First-principles data

Formula, Space group, Case, Functional, Remark, Result
monoclinic GaF2, "C2/c, no. 15", holes in the valence band, HSE06 + spin-orbit coupling, -, thermoelectric power at 900 K and a carrier density of 1e+18 cm⁻³ 722 μV/K; thermoelectric power at 900 K and a carrier density of 1e+19 cm⁻³ 524 μV/K; thermoelectric power at 900 K and a carrier density of 1e+20 cm⁻³ 327 μV/K; thermoelectric power at 900 K and a carrier density of 1e+21 cm⁻³ 136 μV/K
monoclinic SnMgAsP, "Cc, no. 9", electrons as charge carriers, HSE06 + spin-orbit coupling, -, thermoelectric power at 900 K and a carrier density of 1e+18 cm⁻³ -436 μV/K; thermoelectric power at 900 K and a carrier density of 1e+19 cm⁻³ -259 μV/K; thermoelectric power at 900 K and a carrier density of 1e+20 cm⁻³ -182 μV/K
tetragonal Ga2Se5, "I4/m, no. 87", holes in the valence band, HSE06 + spin-orbit coupling, -, thermoelectric power at 900 K and a carrier density of 1e+18 cm⁻³ 761 μV/K; thermoelectric power at 900 K and a carrier density of 1e+19 cm⁻³ 562 μV/K; thermoelectric power at 900 K and a carrier density of 1e+20 cm⁻³ 364 μV/K; thermoelectric power at 900 K and a carrier density of 1e+21 cm⁻³ 165 μV/K
triclinic Zn2MgBaF8, "P-1, no. 2", electrons as charge carriers, r2SCAN + spin-orbit coupling, -, thermoelectric power at 900 K and a carrier density of 1e+18 cm⁻³ -562 μV/K; thermoelectric power at 900 K and a carrier density of 1e+19 cm⁻³ -364 μV/K; thermoelectric power at 900 K and a carrier density of 1e+20 cm⁻³ -178 μV/K
kaolinite (Al2Si2O9H4), -, electrons as charge carriers, r2SCAN + spin-orbit coupling, -, thermoelectric power at 900 K and a carrier density of 1e+18 cm⁻³ -544 μV/K; thermoelectric power at 900 K and a carrier density of 1e+19 cm⁻³ -348 μV/K; thermoelectric power at 900 K and a carrier density of 1e+20 cm⁻³ -164 μV/K
La3AgSiS7, P63, electrons, HSE06 + spin-orbit coupling, -, thermoelectric power at 900 K and a carrier density of 1e+18 cm⁻³ -645 μV/K; thermoelectric power at 900 K and a carrier density of 1e+19 cm⁻³ -447 μV/K; thermoelectric power at 900 K and a carrier density of 1e+20 cm⁻³ -248 μV/K; thermoelectric power at 900 K and a carrier density of 1e+21 cm⁻³ -50 μV/K
half-Heusler SnAuSc, -, holes in the valence band, HSE06 + spin-orbit coupling, -, thermoelectric power at 900 K and a carrier density of 1e+18 cm⁻³ -29 μV/K; thermoelectric power at 900 K and a carrier density of 1e+19 cm⁻³ -7 μV/K; thermoelectric power at 900 K and a carrier density of 1e+20 cm⁻³ 133 μV/K; thermoelectric power at 900 K and a carrier density of 1e+21 cm⁻³ 79 μV/K
monoclinic MgCu2SiTe3S, "Cm, no. 8", holes in the valence band, HSE06 + spin-orbit coupling, -, thermoelectric power at 900 K and a carrier density of 1e+18 cm⁻³ 662 μV/K; thermoelectric power at 900 K and a carrier density of 1e+19 cm⁻³ 465 μV/K; thermoelectric power at 900 K and a carrier density of 1e+20 cm⁻³ 281 μV/K; thermoelectric power at 900 K and a carrier density of 1e+21 cm⁻³ 135 μV/K
cubic WCaSr2O6, "Fm-3m, no. 225", holes in the valence band, HSE06 + spin-orbit coupling, -, thermoelectric power at 900 K and a carrier density of 1e+18 cm⁻³ 848 μV/K; thermoelectric power at 900 K and a carrier density of 1e+19 cm⁻³ 650 μV/K; thermoelectric power at 900 K and a carrier density of 1e+20 cm⁻³ 451 μV/K; thermoelectric power at 900 K and a carrier density of 1e+21 cm⁻³ 253 μV/K
orthorhombic ordered Hg0.25Cd0.75S, "Pmn21, no. 31", electrons as charge carriers, HSE06 + spin-orbit coupling, -, thermoelectric power at 900 K and a carrier density of 1e+18 cm⁻³ -402 μV/K; thermoelectric power at 900 K and a carrier density of 1e+19 cm⁻³ -213 μV/K; thermoelectric power at 900 K and a carrier density of 1e+20 cm⁻³ -75 μV/K
orthorhombic Ge2Ta2O7, "Cmc21, no. 36", holes in the valence band, HSE06 + spin-orbit coupling, -, thermoelectric power at 900 K and a carrier density of 1e+18 cm⁻³ 739 μV/K; thermoelectric power at 900 K and a carrier density of 1e+19 cm⁻³ 540 μV/K; thermoelectric power at 900 K and a carrier density of 1e+20 cm⁻³ 344 μV/K; thermoelectric power at 900 K and a carrier density of 1e+21 cm⁻³ 167 μV/K
CaTa2O6, C2/m, electrons, HSE06 + spin-orbit coupling, -, thermoelectric power at 900 K and a carrier density of 1e+18 cm⁻³ -760 μV/K; thermoelectric power at 900 K and a carrier density of 1e+19 cm⁻³ -562 μV/K; thermoelectric power at 900 K and a carrier density of 1e+20 cm⁻³ -366 μV/K; thermoelectric power at 900 K and a carrier density of 1e+21 cm⁻³ -185 μV/K
Ho2O2Se, P-3m1, electrons, r2SCAN + spin-orbit coupling, -, thermoelectric power at 900 K and a carrier density of 1e+18 cm⁻³ -650 μV/K; thermoelectric power at 900 K and a carrier density of 1e+19 cm⁻³ -452 μV/K; thermoelectric power at 900 K and a carrier density of 1e+20 cm⁻³ -260 μV/K; thermoelectric power at 900 K and a carrier density of 1e+21 cm⁻³ -104 μV/K
cubic AuSr2As, "Fm-3m, no. 225", electrons as charge carriers, r2SCAN + spin-orbit coupling, "The undoped crystal's own electrons and holes change the coefficient by 10 μV/K or more up to 10¹⁸ per cm³ at 600 K and up to 10¹⁹ at 900 K, and the second set's often at heavier doping and lower temperature too. Those values hang on the gap, and on giving electrons and holes the same relaxation time. r2SCAN usually makes a gap too narrow. HSE06 gives these bands a gap of 0.72 eV", thermoelectric power at 900 K and a carrier density of 1e+18 cm⁻³ -169 μV/K; thermoelectric power at 900 K and a carrier density of 1e+19 cm⁻³ -432 μV/K; thermoelectric power at 900 K and a carrier density of 1e+20 cm⁻³ -292 μV/K; thermoelectric power at 900 K and a carrier density of 1e+21 cm⁻³ -126 μV/K
tetragonal Au2CaO4, "I41/a, no. 88", holes in the valence band, r2SCAN + spin-orbit coupling, -, thermoelectric power at 900 K and a carrier density of 1e+18 cm⁻³ 856 μV/K; thermoelectric power at 900 K and a carrier density of 1e+19 cm⁻³ 658 μV/K; thermoelectric power at 900 K and a carrier density of 1e+20 cm⁻³ 460 μV/K; thermoelectric power at 900 K and a carrier density of 1e+21 cm⁻³ 270 μV/K
pyrochlore Ti2Tb2O7, -, holes in the valence band, HSE06, -, thermoelectric power at 900 K and a carrier density of 1e+18 cm⁻³ 810 μV/K; thermoelectric power at 900 K and a carrier density of 1e+19 cm⁻³ 611 μV/K; thermoelectric power at 900 K and a carrier density of 1e+20 cm⁻³ 413 μV/K; thermoelectric power at 900 K and a carrier density of 1e+21 cm⁻³ 214 μV/K
Ba2CdAs2, Cmc21, holes, r2SCAN + spin-orbit coupling, "The undoped crystal's own electrons and holes change the coefficient by 10 μV/K or more up to 10¹⁸ per cm³ at 900 K, and the second set's often at heavier doping and lower temperature too. Those values hang on the gap, and on giving electrons and holes the same relaxation time. r2SCAN usually makes a gap too narrow. HSE06 gives these bands a gap of 1.03 eV", thermoelectric power at 900 K and a carrier density of 1e+18 cm⁻³ 436 μV/K; thermoelectric power at 900 K and a carrier density of 1e+19 cm⁻³ 423 μV/K; thermoelectric power at 900 K and a carrier density of 1e+20 cm⁻³ 242 μV/K; thermoelectric power at 900 K and a carrier density of 1e+21 cm⁻³ 102 μV/K
rhombohedral TbTlS2, "R-3m, no. 166", electrons as charge carriers, HSE06, -, thermoelectric power at 900 K and a carrier density of 1e+18 cm⁻³ -760 μV/K; thermoelectric power at 900 K and a carrier density of 1e+19 cm⁻³ -562 μV/K; thermoelectric power at 900 K and a carrier density of 1e+20 cm⁻³ -366 μV/K; thermoelectric power at 900 K and a carrier density of 1e+21 cm⁻³ -186 μV/K
SrCuInS3, P21/m, holes, HSE06 + spin-orbit coupling, -, thermoelectric power at 900 K and a carrier density of 1e+18 cm⁻³ 693 μV/K; thermoelectric power at 900 K and a carrier density of 1e+19 cm⁻³ 494 μV/K; thermoelectric power at 900 K and a carrier density of 1e+20 cm⁻³ 294 μV/K; thermoelectric power at 900 K and a carrier density of 1e+21 cm⁻³ 82 μV/K
orthorhombic AlMgON, "Pca21, no. 29", electrons as charge carriers, HSE06 + spin-orbit coupling, -, thermoelectric power at 900 K and a carrier density of 1e+18 cm⁻³ -496 μV/K; thermoelectric power at 900 K and a carrier density of 1e+19 cm⁻³ -300 μV/K; thermoelectric power at 900 K and a carrier density of 1e+20 cm⁻³ -126 μV/K
CaCdPb, P-62m, electrons, HSE06 + spin-orbit coupling, -, thermoelectric power at 900 K and a carrier density of 1e+18 cm⁻³ -57 μV/K; thermoelectric power at 900 K and a carrier density of 1e+19 cm⁻³ -57 μV/K; thermoelectric power at 900 K and a carrier density of 1e+20 cm⁻³ -56 μV/K; thermoelectric power at 900 K and a carrier density of 1e+21 cm⁻³ -34 μV/K
monoclinic NbTiLaO6, "C2, no. 5", electrons as charge carriers, HSE06 + spin-orbit coupling, -, thermoelectric power at 900 K and a carrier density of 1e+18 cm⁻³ -830 μV/K; thermoelectric power at 900 K and a carrier density of 1e+19 cm⁻³ -632 μV/K; thermoelectric power at 900 K and a carrier density of 1e+20 cm⁻³ -434 μV/K; thermoelectric power at 900 K and a carrier density of 1e+21 cm⁻³ -237 μV/K
orthorhombic PdGeS, "Pca21, no. 29", electrons as charge carriers, r2SCAN + spin-orbit coupling, "The undoped crystal's own electrons and holes change the coefficient by 10 μV/K or more up to 10¹⁹ per cm³ at 600 K and up to 10²⁰ at 900 K, and the second set's often at heavier doping and lower temperature too. Those values hang on the gap, and on giving electrons and holes the same relaxation time. r2SCAN usually makes a gap too narrow. HSE06 gives these bands a gap of 0.46 eV", thermoelectric power at 900 K and a carrier density of 1e+18 cm⁻³ -98 μV/K; thermoelectric power at 900 K and a carrier density of 1e+19 cm⁻³ -142 μV/K; thermoelectric power at 900 K and a carrier density of 1e+20 cm⁻³ -194 μV/K; thermoelectric power at 900 K and a carrier density of 1e+21 cm⁻³ -102 μV/K
monoclinic Al3LaCaO7, "P21, no. 4", electrons as charge carriers, r2SCAN + spin-orbit coupling, -, thermoelectric power at 900 K and a carrier density of 1e+18 cm⁻³ -559 μV/K; thermoelectric power at 900 K and a carrier density of 1e+19 cm⁻³ -362 μV/K; thermoelectric power at 900 K and a carrier density of 1e+20 cm⁻³ -175 μV/K; thermoelectric power at 900 K and a carrier density of 1e+21 cm⁻³ -35 μV/K
monoclinic Rb2Te5, "C2/m, no. 12", electrons as charge carriers, HSE06 + spin-orbit coupling, -, thermoelectric power at 900 K and a carrier density of 1e+18 cm⁻³ -447 μV/K; thermoelectric power at 900 K and a carrier density of 1e+19 cm⁻³ -470 μV/K; thermoelectric power at 900 K and a carrier density of 1e+20 cm⁻³ -279 μV/K; thermoelectric power at 900 K and a carrier density of 1e+21 cm⁻³ -93 μV/K
orthorhombic Li2O2, "Pnma, no. 62", holes in the valence band, HSE06 + spin-orbit coupling, -, thermoelectric power at 900 K and a carrier density of 1e+18 cm⁻³ 810 μV/K; thermoelectric power at 900 K and a carrier density of 1e+19 cm⁻³ 612 μV/K; thermoelectric power at 900 K and a carrier density of 1e+20 cm⁻³ 414 μV/K; thermoelectric power at 900 K and a carrier density of 1e+21 cm⁻³ 223 μV/K
monoclinic GaSrF5, "C2/c, no. 15", electrons as charge carriers, HSE06 + spin-orbit coupling, -, thermoelectric power at 900 K and a carrier density of 1e+18 cm⁻³ -562 μV/K; thermoelectric power at 900 K and a carrier density of 1e+19 cm⁻³ -365 μV/K; thermoelectric power at 900 K and a carrier density of 1e+20 cm⁻³ -179 μV/K
triclinic C9H7NaO7, "P-1, no. 2", electrons as charge carriers, HSE06 + spin-orbit coupling, "The electrons are so heavy that they may hop rather than move in bands, which the calculation assumes", thermoelectric power at 900 K and a carrier density of 1e+18 cm⁻³ -766 μV/K; thermoelectric power at 900 K and a carrier density of 1e+19 cm⁻³ -568 μV/K; thermoelectric power at 900 K and a carrier density of 1e+20 cm⁻³ -369 μV/K; thermoelectric power at 900 K and a carrier density of 1e+21 cm⁻³ -163 μV/K
CsSH, I4/m, holes, HSE06 + spin-orbit coupling, -, thermoelectric power at 900 K and a carrier density of 1e+18 cm⁻³ 826 μV/K; thermoelectric power at 900 K and a carrier density of 1e+19 cm⁻³ 627 μV/K; thermoelectric power at 900 K and a carrier density of 1e+20 cm⁻³ 430 μV/K; thermoelectric power at 900 K and a carrier density of 1e+21 cm⁻³ 243 μV/K
A-type Dy2O3, -, electrons as charge carriers, r2SCAN + spin-orbit coupling, -, thermoelectric power at 900 K and a carrier density of 1e+18 cm⁻³ -694 μV/K; thermoelectric power at 900 K and a carrier density of 1e+19 cm⁻³ -496 μV/K; thermoelectric power at 900 K and a carrier density of 1e+20 cm⁻³ -304 μV/K; thermoelectric power at 900 K and a carrier density of 1e+21 cm⁻³ -153 μV/K
monoclinic LaAs2P3, "P21/m, no. 11", electrons as charge carriers, r2SCAN + spin-orbit coupling, "The undoped crystal's own electrons and holes change the coefficient by 10 μV/K or more up to 10²⁰ per cm³ at 300 K, up to 10²⁰ at 600 K and up to 10²⁰ at 900 K, and the second set's often at heavier doping and lower temperature too. Those values, of which some even have their sign reversed, hang on the overlap, and on giving electrons and holes the same relaxation time. r2SCAN can close a real gap. HSE06 gives these bands a gap of 0.09 eV", thermoelectric power at 900 K and a carrier density of 1e+20 cm⁻³ -44 μV/K; thermoelectric power at 900 K and a carrier density of 1e+21 cm⁻³ -86 μV/K
huntite-type YSc3B4O12, -, electrons as charge carriers, r2SCAN + spin-orbit coupling, "The electrons are so heavy that they may hop rather than move in bands, which the calculation assumes", thermoelectric power at 900 K and a carrier density of 1e+18 cm⁻³ -844 μV/K; thermoelectric power at 900 K and a carrier density of 1e+19 cm⁻³ -645 μV/K; thermoelectric power at 900 K and a carrier density of 1e+20 cm⁻³ -447 μV/K; thermoelectric power at 900 K and a carrier density of 1e+21 cm⁻³ -246 μV/K